{"formula": "NaGaVO₄", "sg": "P2/c", "xc": "derived from Berry phases for the Born charges (r2SCAN+U)", "max. principal BEC of V [e]": 6.99}